First-principles data

When Y2ZrInC (P4/mmm, #123) is calculated with r²SCAN, the states at the Fermi level per eV per atom of its element (Y 4d) is 0.43, the states at the Fermi level per eV per atom of its element (Zr 4d) is 1.03, the states at the Fermi level per eV per atom of its element (In 5s) is 0.004, the states at the Fermi level per eV per atom of its element (In 5p) is 0.016 and the states at the Fermi level per eV per atom of its element (C 2p) is 0.070.

We ran r²SCAN on CuAu3Ga (P-1, #2) and found that its states at the Fermi level per eV per atom of its element (Cu 3d) is 0.11, its states at the Fermi level per eV per atom of its element (Au 5d) is 0.095, its states at the Fermi level per eV per atom of its element (Ga 4s) is 0.13 and its states at the Fermi level per eV per atom of its element (Ga 4p) is 0.40.

We ran r²SCAN on Zr3Ni (P4/mmm, #123) and found that its states at the Fermi level per eV per atom of its element (Zr 4d) is 0.72 and its states at the Fermi level per eV per atom of its element (Ni 3d) is 0.52.

We ran r²SCAN on CaPd2Ga5 (Immm, #71) and found that its states at the Fermi level per eV per atom of its element (Ca 3d) is 0.20, its states at the Fermi level per eV per atom of its element (Pd 4d) is 0.16, its states at the Fermi level per eV per atom of its element (Ga 4s) is 0.046 and its states at the Fermi level per eV per atom of its element (Ga 4p) is 0.24.

We ran r²SCAN on Mg2In5 (C2/c, #15) and found that its states at the Fermi level per eV per atom of its element (In 5s) is 0.14 and its states at the Fermi level per eV per atom of its element (In 5p) is 0.39.

When BaEuMgSb2 (Cmc21, #36) is calculated with r2SCAN+rVV10, the states at the Fermi level per eV per atom of its element (Ba 5d) is 0.020, the states at the Fermi level per eV per atom of its element (Eu 5d) is 0.020, the states at the Fermi level per eV per atom of its element (Eu 4f) is 0.39, the states at the Fermi level per eV per atom of its element (Sb 5s) is 0.00 and the states at the Fermi level per eV per atom of its element (Sb 5p) is 0.017.

When La5Si3O (P63/mcm) is calculated with r²SCAN, the states at the Fermi level per eV per atom of its element (La 5d) is 0.74, the states at the Fermi level per eV per atom of its element (La 4f) is 0.058, the states at the Fermi level per eV per atom of its element (Si 3p) is 0.12 and the states at the Fermi level per eV per atom of its element (O 2p) is 0.034.

When Pd2Se3 (C2/m, #12) is calculated with r²SCAN, the states at the Fermi level per eV per atom of its element (Pd 4d) is 0.28 and the states at the Fermi level per eV per atom of its element (Se 4p) is 0.32.

We ran r2SCAN+rVV10 on LaHfSe3 (C2/m, #12) and found that its states at the Fermi level per eV per atom of its element (La 5d) is 0.35, its states at the Fermi level per eV per atom of its element (La 4f) is 0.077, its states at the Fermi level per eV per atom of its element (Hf 5d) is 1.02 and its states at the Fermi level per eV per atom of its element (Se 4p) is 0.070.

When Ti3Nb4V2 (P-1, #2) is calculated with r²SCAN, the states at the Fermi level per eV per atom of its element (Ti 3d) is 1.35, the states at the Fermi level per eV per atom of its element (Nb 4d) is 1.02 and the states at the Fermi level per eV per atom of its element (V 3d) is 0.96.

We ran r²SCAN on Y6BiP2S3 (C2/m, #12) and found that its states at the Fermi level per eV per atom of its element (Y 4d) is 0.53, its states at the Fermi level per eV per atom of its element (Bi 6s) is 0.004, its states at the Fermi level per eV per atom of its element (Bi 6p) is 0.15, its states at the Fermi level per eV per atom of its element (P 3p) is 0.056 and its states at the Fermi level per eV per atom of its element (S 3p) is 0.065.

We ran r²SCAN on perovskite CaRhO3 (Pnma, #62) and found that its states at the Fermi level per eV per atom of its element (Ca 3d) is 0.030, its states at the Fermi level per eV per atom of its element (Rh 4d) is 0.90 and its states at the Fermi level per eV per atom of its element (O 2p) is 0.25.

When Fe2Co5Pt5 (C2/m, #12) is calculated with r²SCAN, the states at the Fermi level per eV per atom of its element (Fe 3d) is 0.50, the states at the Fermi level per eV per atom of its element (Co 3d) is 0.79 and the states at the Fermi level per eV per atom of its element (Pt 5d) is 0.31.

When Y6Zn2S3 (C2/m, #12) is calculated with r²SCAN, the states at the Fermi level per eV per atom of its element (Y 4d) is 0.90, the states at the Fermi level per eV per atom of its element (Zn 3d) is 0.017 and the states at the Fermi level per eV per atom of its element (S 3p) is 0.060.

When Pd2AgSe (Cmcm, #63) is calculated with r²SCAN, the states at the Fermi level per eV per atom of its element (Pd 4d) is 0.49, the states at the Fermi level per eV per atom of its element (Ag 4d) is 0.097 and the states at the Fermi level per eV per atom of its element (Se 4p) is 0.74.

When Pr3Os (Pnma, #62) is calculated with r²SCAN, the states at the Fermi level per eV per atom of its element (Pr 5d) is 0.92 and the states at the Fermi level per eV per atom of its element (Os 5d) is 0.42.